Computed values

* CsPb2TiCl8 (space group P-1): r2SCAN+U+rVV10 effective electron mass in the a direction 1.5 m_0, me* at 12° from b 24 m_0, electron m* at 12° relative to the a–b plane normal 44 m_0
* C15H13ClN2S (space group P-1): r2SCAN+rVV10 effective electron mass at 19° to the [11−1] direction 2.0 m_0, effective electron mass at 7° to the [1−11] direction 4.7 m_0, me* at 19° from b 8.6 m_0